First-principles data

| crystal | space group | case | theory | electronic heat capacity coefficient γ [mJ/(mol K²)] |
|---|---|---|---|---|
| Al₅RhCo | R3m, no. 160 | - | PBEsol+DMFT | 15.526 |
| IrNbSi | Pnma, no. 62 | - | PBEsol+DMFT | 1.698 |
| AlZnCuCo | Cmm2, no. 35 | - | PBEsol+DMFT | 6.192 |
| IrTiY₂Si₂ | P-4m2, no. 115 | lattice parameters set to Y₂TiCoSi₂ values | PBEsol+DMFT | 21.174 |
| (010) orthorhombic VBaS₃ surface | - | t_film = 11.4 Å | PBEsol+DMFT | 22.865 |
| Ir₅Mn | Cmmm, no. 65 | - | PBEsol+DMFT | 27.894 |
| NiAg₂GeSe₄ | Pmn2₁, no. 31 | - | PBEsol+DMFT | 22.328 |
| Fe₂SrSe₄ | I4/m, no. 87 | (001) plane strained biaxially by +1.6% | PBEsol+DMFT | 32.221 |